Simulation summary

Crystal	Space group	System	Method	Remark	Result
Ba3SrMg4	P4/mmm	-	r²SCAN	metallic, and in good metals electrons carry most of the heat	bulk over shear modulus 1.53; longitudinal sound speed 3.27 km/s; transverse sound speed 1.93 km/s; mean sound speed 2.14 km/s; Debye temperature 185 K; minimum lattice thermal conductivity 0.34 W/(m K)
In3Ga4Sn2	P-1	-	r²SCAN	-	bulk modulus 46 GPa
dibarium trisilicate	P21/c	substitutional F impurity at the O site (F_O), Wyck. 4e, frac. coords [0.23, 0.23, 0.48]	HSE	-	transition level above valence band (+1/-1) 5.02 eV; transition level below conduction band (+1/-1) 1.28 eV
AlLiSi2Sr2	Ibam	-	r²SCAN	-	interband ε2 (3 eV) 19; interband ε2 (5 eV) 6.8
CrO2Zn	Cmmm	-	AM05	-	density of states within about 0.4 eV of the Fermi level 0.270 states/eV per atom; largest spin moment on one atom 3.404 μB
β-silicon nitride	-	O-B pair (O_i–B_Si)	PBE0	the host may rearrange around B_Si–O_i(-3); B_Si–O_i can rearrange into a lower defect	transition level above valence band (-1/-3) 3.44 eV
NbNiPTa	P21/m	-	r²SCAN	-	elastic constant (C46) -17.6 GPa
YGa3Si	C2/m	-	r²SCAN	-	bulk modulus 71 GPa
Cu3Sc2Y	P4/mmm	-	r²SCAN	-	field gradient Vzz (Y) -4.35 ×10²¹ V/m²; field gradient's asymmetry (Y) 0.00; field gradient Vzz (Sc) 1.09 ×10²¹ V/m²; field gradient's asymmetry (Sc) 0.00; quadrupole coupling size (Sc) 5.80 MHz; highest NQR line (Sc) 1.24 MHz
In2WO6	P2/c	-	r²SCAN	-	electrons per atom (filled shells, In 5s) 0.5; band centre from the valence band top (filled shells, In 5s) -5.04 eV; electrons per atom (filled shells, In 5p) 0.7; band centre from the valence band top (filled shells, In 5p) -3.53 eV; electrons per atom (filled shells, W 5d) 3.0; band centre from the valence band top (filled shells, W 5d) -4.40 eV
AgBa2CCo	P4/mmm	P = 3 GPa	r²SCAN	-	lowest optical phonon at the zone centre (negative if imaginary) 23.15 cm⁻¹
melilite-type BeCa2O7Si2	-	-	r²SCAN	-	largest longitudinal piezoelectric stress coefficient 0.43 C/m²; largest longitudinal piezoelectric strain coefficient 4.1 pC/N; largest longitudinal piezoelectric voltage coefficient 53.7 mV m/N; largest piezoelectric shear coefficient 10.0 pC/N; hydrostatic piezoelectric coefficient 0.0 pC/N; largest coupling of a longitudinal thickness vibration 1.2 %
La6MgS14Sn2	P3	-	r²SCAN	-	static permittivity 17.7
Rb4HgBi2	R-3m	-	r2SCAN+rVV10	-	energy above hull 0.0 meV/atom; cohesive energy 1.78 eV/atom; density 4.54 g/cm³; formation energy with spin-orbit coupling -0.489 eV/atom
CsCmO2	P63/mmc	-	r²SCAN	-	electrons per atom (filled shells, Cs 5p) 5.9; band centre from the valence band top (filled shells, Cs 5p) -9.00 eV; electrons per atom (filled shells, Cm 6d) 1.2; band centre from the valence band top (filled shells, Cm 6d) -2.81 eV; electrons per atom (filled shells, Cm 5f) 7.1; band centre from the valence band top (filled shells, Cm 5f) -1.23 eV
C7H3FIN	P-1	-	r2SCAN+rVV10	-	nearest neighbours (C–H) 1.08 Å; nearest neighbours (C–N) 1.16 Å; nearest neighbours (C–F) 1.34 Å; nearest neighbours (C–C) 1.38 Å; nearest neighbours (C–I) 2.09 Å
cobalt orthoborate	Pnnm	-	r2SCAN+U	-	bulk modulus 154 GPa
Ba4Bi3KSr3Te3 (001) surface	P21/m	-	r2SCAN+rVV10	-	surface energy 0.50 J/m2
PZO	Pba2	free holes	r2SCAN + SOC	-	highest power factor over relaxation time (300 K) 13 ×10¹⁰ W/(m K² s); highest power factor over relaxation time (600 K) 28 ×10¹⁰ W/(m K² s); highest power factor over relaxation time (900 K) 39 ×10¹⁰ W/(m K² s)
Ag7Cd3Ga9Te20	R3	-	r2SCAN+rVV10	-	density 6.09 g/cm³; energy above competing phases 42 meV/atom; cohesive energy 2.96 eV/atom
In4MgO8Zn	F-43m	-	PET-OMAD-S (machine-learned potential)	-	longitudinal speed of sound in a polycrystal 5.722 km/s; transverse speed of sound in a polycrystal 2.801 km/s; elastic Debye temperature 400.7 K
AgBiP2S6	P-1	Cl on S's site, site 2i at 0.18 0.82 0.08	r2SCAN+rVV10 with HSE06 band edges	-	transition level above valence band (+1/-1) 1.49 eV; transition level below conduction band (+1/-1) 0.42 eV
Ge3Ti2Zn	-	(110)-oriented slab, around 8 Å in thickness, indices relative to the ordered structure's axes, outermost Ti exchanged for Zr	HSE	-	calculated band gap 0.00 eV
H2LiNSr2	Pnma	-	r²SCAN	-	vibrational free energy (50 K) 72 meV/atom; vibrational free energy (100 K) 70 meV/atom; vibrational free energy (200 K) 60 meV/atom; vibrational free energy (298 K) 42 meV/atom; vibrational free energy (600 K) -46 meV/atom; vibrational free energy (1000 K) -218 meV/atom